| Compound | Symmetry | Theory | Remark | Result |
|---|---|---|---|---|
| Hf2SSeTe2 | No. 156 | rev-vdW-DF2 | - | volume of the unit cell (6 atoms) 159.9 Å³ |
| BaAlBO4 | No. 8 | HSE06 | - | volume of the unit cell (Z = 2) 189.0 Å³ |
| Sr2K2NiO2S2 | No. 139 | r2SCAN+rVV10 | - | volume of the unit cell 351.1 Å³; number of formula units Z 2 |
| BaPt4As6 | No. 15 | r2SCAN | - | volume of the unit cell (Z = 4) 885.7 Å³; volume per atom 20.13 Å³ |
| KCd2InSe4 | No. 121 | MS1 | doubtful: it relaxed to a cell whose proportions differ from the given one's by over 8% | volume of the unit cell 512.6 Å³; number of atoms in the cell 16; volume per atom 32.04 Å³ |
| Al3NbO6 | C2/m | r2SCAN | - | volume of the unit cell 409.2 Å³; number of atoms in the cell 40; volume per atom 10.23 Å³ |
| MgSiN2 | No. 46 | PET-OMat-S (machine-learned potential) | - | volume of the unit cell 192.1 Å³; number of atoms in the cell 16; volume per atom 12.01 Å³ |
| Sc4Ge4B3 | No. 160 | r2SCAN | - | volume of the unit cell (hexagonal axes, 33 atoms) 504.2 Å³ |
| LaI2 | No. 164 | r2SCAN+rVV10 | - | volume of the unit cell (Z = 1) 119.6 Å³; volume per atom 39.85 Å³ |
| MnCrAl2 | No. 225 | LDA | - | volume of the unit cell 199.7 Å³; number of formula units Z 4 |
| AlGeTe3 | No. 162 | r2SCAN | - | volume of the unit cell (Z = 2) 313.6 Å³ |
| Sn6C5Ge | No. 156 | optB88-vdW | - | volume of the unit cell (Z = 1) 223.2 Å³ |
| In12Se3S | No. 166 | PET-OMat-S (machine-learned potential) | - | volume of the unit cell (hexagonal axes) 1342 Å³; number of formula units Z 3; volume per atom 27.96 Å³ |
| NaAg2TlCl6 | R3 | LDA | - | volume of the unit cell (hexagonal axes, Z = 3) 685.1 Å³ |
| AlSbSe3 | Cmc21 | r2SCAN+rVV10 | - | volume of the unit cell (20 atoms) 551.2 Å³ |
| PtNi3 | No. 65 | LDA | - | volume of the unit cell (8 atoms) 91.62 Å³ |